Simulation summary

Task: estimate the DFT (r2SCAN) result for CoIr intermetallic (I41/amd).
Answer: total magnetic moment per atom 0.94 μ_B/atom

Task: estimate the r²SCAN shifted to the HSE06 gap result for SrCaZn2F8 (strontium calcium zinc fluoride) (I-4).
Answer: index of refraction at 589 nm for light polarized perpendicular to the c-axis 1.48 and refractive index for 589 nm light polarised parallel to the c-axis 1.47

Q: What does r²SCAN with HSE06 band edges give for interstitial S in chalcopyrite AgAlS2 (I-42d)?
A: The number of unpaired electrons in the +2 charge state is 0.00, the number of unpaired electrons in the +1 charge state is 1, the number of unpaired electrons in the 0 charge state is 0.00 and the number of unpaired electrons in the -2 charge state is 0.00.

Task: estimate the r²SCAN+SOC result for Mn2Ga2S5 (manganese gallium sulfide) (P-3m1).
Answer: magnetocrystalline anisotropy constant 0.093 MJ/m³ and MCA energy 0.052 meV per magnetic atom

Q: What does DFT (r2SCAN) give for Y2Pd5Cu intermetallic (Pbam)?
A: The ρλ along the worst axis is 24.9 ×10⁻¹⁶ Ω m².

Task: estimate the vdW-DF-cx result for In(OH)3 (R-3).
Answer: a-axis length 11.291 angstrom and unit-cell parameter c 6.842 angstrom

Task: estimate the DFT (r2SCAN) result for ScZrCdB3 (scandium zirconium cadmium boride) (P-3m1).
Answer: atomic volume 13.1 Å³/atom

Task: estimate the r²SCAN+rVV10 result for KGaBr6 (potassium gallium bromide) (P1).
Answer: electron effective mass 2.90 mₑ

Task: estimate the hybrid DFT (HSE06) result for Li2SiSe2S (Cc).
Answer: enthalpy of formation -1.05 eV/atom

Q: What does DFT (r2SCAN) give for Hf4Ni3Cu intermetallic (Pmm2)?
A: The enthalpy of formation is -0.40 eV/atom.

Q: What does DFT (r2SCAN) give for Pu3CSb (Pm-3m)?
A: The shortest Pu–C bond length is 2.46 angstrom and the shortest Pu–Sb bond length is 3.48 angstrom.

Task: estimate the rVV10 result for a 2D sheet of SiS2 (bilayer, one layer rotated by 180°, S directly above S).
Answer: bilayer E_bind per unit area 0.239 J m-2